Simulation summary

## β-NiAs₂, -1.6% (001) biaxial strain
DFT (PBEsol) results
density of electronic states g(E) within roughly 0.2 eV on either side of the Fermi level: 0.379 states/eV per atom
energy difference ΔE with respect to the unstrained lattice: 5.468 meV atom⁻¹
average of the two in-plane principal stresses (tension taken as positive): -3.476 GPa

## ZnSe in P6₃/mmc
rSCAN results
remark: doubtful
density of electronic states g(E) within roughly 0.2 eV on either side of the Fermi level: 0.033 states/eV per atom

## ScAl3 in Pm-3m, on the lattice of LiAl3
DFT (PBEsol) results
density of electronic states g(E) within roughly 0.2 eV on either side of the Fermi level: 0.292 states/eV per atom
mean carrier speed at the Fermi energy: 8.013 10⁵ m/s
Drude plasma energy ħω_p averaged over directions: 5.885 eV
product of resistivity and electron mean free path, averaged over directions: 12.76 10⁻¹⁶ Ω m²

## hexagonal close-packed Zn
PBEsol+D3(BJ) results
remark: doubtful: the average over energy may be far from the value at the Fermi level itself, and can even change the other way
density of electronic states g(E) within roughly 0.2 eV on either side of the Fermi level: 0.185 states/eV per atom

## A15 V₃Au in Pm3̄n
r2SCAN+SOC results
density of electronic states g(E) within roughly 0.2 eV on either side of the Fermi level: 1.624 states/eV per atom

## Nb₂CP MAX phase
BLYP results
density of electronic states g(E) within roughly 0.2 eV on either side of the Fermi level: 0.356 states/eV per atom

## B2 CoAl in Pm3̄m
r2SCAN meta-GGA results
density of electronic states g(E) within roughly 0.2 eV on either side of the Fermi level: 0.379 states/eV per atom
spin polarization ratio near the Fermi energy: 56.64 %
highest spin magnetic moment among all atomic sites: 0.149 μB

## B2 RhIn
DFT (PBEsol) results
density of electronic states g(E) within roughly 0.2 eV on either side of the Fermi level: 0.552 states/eV per atom
mean carrier speed at the Fermi energy: 3.850 10⁵ m/s